[AM05] Au3NbTe4 (P-43m, cubic), substitutional Pb impurity at the Au site, 1 in every 12 substituted: calculated widest gap near the Fermi level = 0.623 eV, calculated gap between filled and empty levels = 0.000 eV
[r2SCAN meta-GGA] LaCuAlGe2 (I-4m2, tetragonal): mean Bader charge (La) = 1.45 e, mean Bader charge (Cu) = -0.20 e, mean Bader charge (Al) = 1.64 e, mean Bader charge (Ge) = -1.44 e